With DFT-r2SCAN, we obtain for IrGa3 [Cmcm] a cell volume V (16 atoms) of 274.1 Å³.
Calculations on 2H-vanadium(IV) telluride with DFT (LDA) (remark: doubtful) yield a cell volume V of 138.3 Å³ and a number of formula units Z of 2.
Calculations on Sc2RuInC [P4/mmm, #123] with DFT-r2SCAN yield a cell volume V of 83.15 Å³ and a number of formula units Z of 1.
With DFT-r2SCAN, we obtain for Zn2C2P3N [Cc, #9] a cell volume V of 653.1 Å³, a number of atoms in the cell of 32 and a volume per atom of 20.41 Å³.
With DFT-r2SCAN, we obtain for GaAlO2 [R-3m, #166] a cell volume V (hexagonal axes) of 123.6 Å³ and a number of atoms in the cell of 12.
With DFT-r2SCAN, we obtain for RaGa2As2O7 [R32, #155] a cell volume V (hexagonal axes, Z = 3) of 641.9 Å³.
With DFT-r2SCAN, we obtain for AgSnF6 [P-1, #2] a cell volume V of 116.2 Å³, a number of formula units Z of 1 and a volume per atom of 14.53 Å³.
Calculations on Pd (palladium) [Fm-3m, #225] with DFT-PBE yield a cell volume V of 61.23 Å³, a number of atoms in the cell of 4 and a volume per atom of 15.31 Å³.
Calculations on Ag4CuNiSn2 [Pm] with PET-OMat-S (machine-learned potential) yield a cell volume V of 140.1 Å³ and a number of formula units Z of 1.
Calculations on Mg3Zn5O8 [Cm, #8] with DFT-PBEsol yield a cell volume V of 379.5 Å³ and a number of atoms in the cell of 32.
Calculations on Pd18P23S13 [P1, #1] with DFT-r2SCAN yield a cell volume V (54 atoms) of 978.5 Å³ and a volume per atom of 18.12 Å³.
With SevenNet-l3i5 (machine-learned potential), we obtain for SrLaCd2Si2 [Pmma, #51] a cell volume V of 308.8 Å³ and a number of formula units Z of 2.
Calculations on MoPt2 [Immm] with EAM (force field) yield a cell volume V (Z = 2) of 92.40 Å³.
With DFT-PBEsol, we obtain for SrZnGa [Imm2] a cell volume V of 272.4 Å³, a number of formula units Z of 4 and a volume per atom of 22.70 Å³.
Calculations on CsC4N3 [P-1, #2] with DFT-PBEsol (remark: doubtful: two programs disagree under PBEsol) yield a cell volume V (16 atoms) of 382.8 Å³.
With DFT-PBEsol, we obtain for orthorhombic niobyl phosphate a cell volume V of 411.0 Å³, a number of formula units Z of 4 and a volume per atom of 14.68 Å³.
Calculations on AgBiTe2 (silver bismuth ditelluride) [P3m1, #156] with DFT-PBEsol yield a cell volume V of 489.4 Å³ and a number of atoms in the cell of 16.
Calculations on Ba3PbF8 [Pm-3m, #221] with PBEsol+D3 yield a cell volume V of 219.6 Å³ and a number of formula units Z of 1.
With MACE-MPA-0 (machine-learned potential), we obtain for TaWN2 [P3m1, #156] a cell volume V of 96.97 Å³ and a number of atoms in the cell of 8.
Calculations on Ca2AgAu5Ga4 [Immm, #71] with PET-MAD-S 1.6 (machine-learned potential) yield a cell volume V of 465.4 Å³ and a number of atoms in the cell of 24.
With DFT-PBEsol, we obtain for SrNiSiN [P4/nmm] a cell volume V (Z = 2) of 121.5 Å³ and a volume per atom of 15.18 Å³.
Calculations on Ru3CuSi2 [P4/mmm] with DFT-r2SCAN yield a cell volume V (Z = 1) of 74.94 Å³.
With DFT-r2SCAN, we obtain for alpha-silver gallate a cell volume V (hexagonal axes, Z = 3) of 143.6 Å³ and a volume per atom of 11.97 Å³.
With DFT-r2SCAN, we obtain for Ti4MoTe4 [I4/m, #87] a cell volume V of 414.0 Å³ and a number of atoms in the cell of 18.
With vdW-DF-cx, we obtain for MgNH (magnesium imide) [P4/nmm, #129] a cell volume V of 64.74 Å³ and a number of atoms in the cell of 6.
With DFT-r2SCAN, we obtain for LaCdZn3 [Cmcm, #63] a cell volume V of 417.2 Å³, a number of atoms in the cell of 20 and a volume per atom of 20.86 Å³.
With DFT-HSE06, we obtain for Tb(SeO3)Cl [Pnma, #62] a cell volume V of 458.6 Å³ and a number of formula units Z of 4.
With DFT-PBE, we obtain for MgZn2O3 [P3m1, #156] a cell volume V (6 atoms) of 73.90 Å³.
With r2SCAN+rVV10, we obtain for Hf2MoO7 [P21/c, #14] a cell volume V (40 atoms) of 466.4 Å³ and a volume per atom of 11.66 Å³.
Calculations on CsCl-type AgCd with DFT-r2SCAN yield a cell volume V (2 atoms) of 37.39 Å³.
With r2SCAN+rVV10, we obtain for TlRuH2F8 [C2/m, #12] a cell volume V of 336.5 Å³ and a number of atoms in the cell of 24.
Calculations on HfNbN2 [P-6m2, #187] with SevenNet-l3i5 (machine-learned potential) yield a cell volume V of 45.62 Å³, a number of atoms in the cell of 4 and a volume per atom of 11.41 Å³.